First-principles data

Y<sub>2</sub>Cr<sub>2</sub>C<sub>3</sub> [No. 12]
functional: hybrid DFT (HSE06)
cell volume (14 atoms): 184.0 Å³

PdGaSn [F-43m]
functional: DFT (r2SCAN)
unit cell volume: 239.2 Å³
number of atoms in the cell: 12
volume per atom: 19.94 Å³

Na<sub>3</sub>ScCl<sub>6</sub> [No. 148]
functional: r²SCAN+rVV10
unit cell volume (hexagonal axes): 727.5 Å³
number of formula units Z: 3

Na<sub>2</sub>Pt [No. 140]
functional: DFT (r2SCAN)
volume of the conventional unit cell (Z = 4): 273.6 Å³
volume per atom: 22.80 Å³

Ba2P [Fd-3m]
functional: PBEsol+D3(BJ)-ATM
unit cell volume: 2125 Å³
number of formula units Z: 16
volume per atom: 44.26 Å³

β-pyrochlore KOs<sub>2</sub>O<sub>6</sub>
functional: DFT (PBEsol)
cell volume V: 1028 Å³
number of formula units Z: 8

NiTi<sub>8</sub>Sn<sub>7</sub>F<sub>48</sub> [No. 225]
functional: PBE0
volume of the unit cell (Z = 4): 4826 Å³

Lu<sub>2</sub>Cu<sub>2</sub>Se<sub>3</sub>S [No. 4]
functional: DFT (r2SCAN)
unit cell volume: 314.9 Å³
number of formula units Z: 2
volume per atom: 19.68 Å³

CaCuAl<sub>4</sub> [No. 63]
functional: r²SCAN+rVV10
conventional cell volume: 426.2 Å³
number of formula units Z: 4

Cu<sub>4</sub>ZnS<sub>3</sub> [No. 119]
functional: DFT (r2SCAN)
unit-cell volume: 251.0 Å³
number of atoms in the cell: 16

NpN<sub>2</sub> [No. 225]
functional: hybrid DFT (HSE06)
cell volume (12 atoms): 141.5 Å³

SnCd<sub>2</sub>Te<sub>3</sub> [No. 139]
functional: PET-OMat-S (machine-learned potential)
volume of the conventional unit cell (12 atoms): 360.8 Å³
volume per atom: 30.07 Å³

CdHg3SeS2Te [Cm]
functional: DFT (PBEsol)
volume of the conventional unit cell: 451.4 Å³
number of atoms in the cell: 16

CoPtCu2 [I4/mmm]
functional: PET-OMat-S (machine-learned potential)
unit cell volume (Z = 2): 101.9 Å³

Y2ScIrGa3Sn2 [Amm2]
functional: DFT (PBEsol)
conventional cell volume: 368.2 Å³
number of atoms in the cell: 18
volume per atom: 20.46 Å³

Cd<sub>2</sub>Mn<sub>2</sub>PAs [No. 99]
functional: DFT (PBE)
unit cell volume: 106.7 Å³
number of formula units Z: 1

In<sub>2</sub>GaAl<sub>2</sub>N<sub>5</sub> [No. 160]
functional: DFT (PBEsol)
volume of the conventional unit cell (hexagonal axes): 377.5 Å³
number of formula units Z: 3
volume per atom: 12.58 Å³

calcium diantimonide (CaSb<sub>2</sub>) [No. 63]
functional: PET-OMAD-S (machine-learned potential)
cell volume (12 atoms): 324.0 Å³
volume per atom: 27.00 Å³

MnAl<sub>5</sub> [No. 38]
functional: DFT (r2SCAN)
cell volume: 168.6 Å³
number of formula units Z: 2

Ge<sub>2</sub>ICl<sub>3</sub> [No. 6]
functional: DFT (r2SCAN)
unit cell volume: 215.4 Å³
number of formula units Z: 1

NiCu [No. 65]
functional: DFT (PBE)
unit cell volume: 45.47 Å³
number of formula units Z: 2

MnPbSTe [R3m]
functional: DFT (PBEsol)
remark: not the ground state
cell volume (hexagonal axes, 12 atoms): 386.5 Å³

rubidium triiodide (RbI<sub>3</sub>) [No. 139]
functional: PET-MAD-S 1.6 (machine-learned potential)
cell volume (8 atoms): 346.6 Å³

orthorhombic SiS2 [Ibam]
functional: r²SCAN+rVV10
cell volume: 290.3 Å³
number of atoms in the cell: 12
volume per atom: 24.19 Å³

LaAs2 [P21/c]
functional: DFT (r2SCAN)
conventional cell volume: 305.6 Å³
number of formula units Z: 4

MgZrN<sub>2</sub> [No. 141]
functional: DFT (r2SCAN)
volume of the conventional unit cell: 182.7 Å³
number of formula units Z: 4
volume per atom: 11.42 Å³

Ta2MnVPt4 [Cmmm]
functional: hybrid DFT (HSE06)
cell volume V: 245.3 Å³
number of atoms in the cell: 16
volume per atom: 15.33 Å³

Ru2IrRhCo5Pt [Cm]
functional: MACE-MPA-0 (machine-learned potential)
unit cell volume (20 atoms): 259.5 Å³
volume per atom: 12.98 Å³

SrNbWTe5 [P21/m]
functional: DFT (r2SCAN)
volume of the conventional unit cell: 985.3 Å³
number of formula units Z: 4

CrAl [No. 221]
functional: CHGNet 0.3.0 (machine-learned potential)
remark: not the ground state
unit cell volume: 27.01 Å³
number of atoms in the cell: 2

Ti<sub>3</sub>Ta<sub>2</sub>Nb<sub>2</sub>N<sub>7</sub> [No. 160]
functional: PET-OMAD-S (machine-learned potential)
cell volume V (hexagonal axes, Z = 3): 419.6 Å³
volume per atom: 9.991 Å³

inverse Heusler Fe<sub>2</sub>NiSi
functional: DFT (r2SCAN)
unit cell volume: 177.9 Å³
number of atoms in the cell: 16